We ran r2SCAN meta-GGA on Ir4Mn [C2/m] (at 2 GPa) and found that its density of states within about 0.4 eV of the Fermi level is 0.793 states/eV per atom and its largest spin moment on one atom is 3.528 μB.
We ran r2SCAN meta-GGA on a (001) slab of GdAl23GeSi5O48 [Pm] (remark: may be polar) and found that its surface energy is 1.2 J/m².